First-principles data

Task: estimate the HSE06+SOC result for electron transport in AgBaSb (P63/mmc, hexagonal).
Answer: largest ratio of power factor to scattering time at room temperature 12 ×10¹⁰ W/(m K² s), largest ratio of power factor to scattering time at 600 K 36 ×10¹⁰ W/(m K² s) and largest ratio of power factor to scattering time at 900 K 68 ×10¹⁰ W/(m K² s)

Q: What does DFT (r2SCAN) give for BiGaO5Sr2 (Cmc21, orthorhombic)?
A: The electron effective mass along [100] is 0.52 m0, the electron effective mass along the c axis is 0.88 m0 and the conduction-band effective mass along b is 1.2 m0.

Task: estimate the the Bethe-Salpeter equation for an X-ray absorption spectrum (on r²SCAN's bands) result for CaGe4O12Y2 (P4/nbm, tetragonal) (element: O) (remark: at one of O's 2 sites).
Answer: O K-edge XANES first-peak cross section (BSE) 1.38 Mb

Task: estimate the HISS result for CoIr7 (Fm-3m).
Answer: electronic DOS in a window of about ±0.2 eV centered on the Fermi energy 0.443 states/eV per atom, spin polarization near the Fermi level -2.51 % and highest spin magnetic moment among all atomic sites 2.479 μB

Q: What does DFT (r2SCAN) give for the 193Ir Mössbauer spectrum of Cs2IrF7 (C2/c)?
A: The isomeric shift of iridium referred to Ir metal is -0.91 mm/s.

Task: estimate the DFT (r2SCAN) result for AsCaFZn (P4/nmm, tetragonal) (at 300 kelvin).
Answer: median group speed of heat-carrying modes in the direction of best heat conduction 1.7 km/s and median relaxation time of heat-carrying phonons along the highest-κ direction 4.2 ps

In experiments on unstrained YN (Fm-3m), the band gap is 1.5 eV.
Task: estimate the DFT (PBEsol) result for rock-salt yttrium mononitride (Fm-3m, cubic) (+1.5% equibiaxial strain in (001)).
Answer: calculated band gap 0.0 eV

Q: What does DFT (r2SCAN) give for AgLa3S7Si (P63, hexagonal) (remark: signs depend on the cell's orientation)?
A: The piezoelectric strain constant d14 is -3.5 pC/N, the piezoelectric strain constant d15 is -6.6 pC/N, the piezoelectric strain constant d31 is -4.7 pC/N and the piezoelectric strain constant d33 is 7.2 pC/N.